First-principles data

r2SCAN with independent particles and r2SCAN's gap run on ZnSrOS (space group P6₃mc) finished: electronic permittivity by independent particles = 4.57, Abbe number = 15.3, spread of the onset of absorption between polarisations = 0.04 eV
r2SCAN+rVV10 with independent particles and HSE06's gap run on Ta₂Hg₃O₂F₈ (space group P2₁/c) finished: electronic permittivity by independent particles = 4.01, Abbe number = 6.0, spread of the onset of absorption between polarisations = 1.48 eV, limiting solar efficiency of a film 500 nm thick = 6.5 %, absorption coefficient at 589 nm = 0.00 per μm
r2SCAN+rVV10 with independent particles and HSE06's gap run on Ge₂ICl₃ (space group Cm) finished: electronic permittivity by independent particles = 4.61, spread of the onset of absorption between polarisations = 1.48 eV, limiting solar efficiency of a film 500 nm thick = 28.6 %
r2SCAN+rVV10 with independent particles and HSE06's gap run on CdCuSbSe₄ (space group I4̄) finished: electronic permittivity by independent particles = 10.52, spread of the onset of absorption between polarisations = 0.04 eV, absorption coefficient at 589 nm = 31.64 per μm
r2SCAN+rVV10 with independent particles and HSE06's gap run on InAl2P3 (space group Imm2), gap: HSE06, wavelength: 589, thickness: 500 finished: electronic permittivity by independent particles = 7.80
r2SCAN+rVV10 with independent particles and HSE06's gap run on NbCl₅ (space group P1̄), gap: HSE06, wavelength: 589, thickness: 500 finished: electronic permittivity by independent particles = 4.50
an independent-particle absorption spectrum (r2SCAN, shifted to HSE06's gap) run on Sr₇Ge₂Te₂S₇ (space group Pmn2₁) finished: electronic permittivity by independent particles = 9.38, long-wave birefringence by independent particles = 0.531, long-wave refractive index by independent particles = 3.06, spread of the onset of absorption between polarisations = 0.17 eV, calculated height of the onset of absorption above the band gap = 0.12 eV
r2SCAN with independent particles and G0W0's gap run on AlSn4Ta3O13 (space group P1) finished: electronic permittivity by independent particles = 5.44, spread of the onset of absorption between polarisations = 0.44 eV, limiting solar efficiency of a film 500 nm thick = 4.5 %, absorption coefficient at 285 nm = 31.69 per μm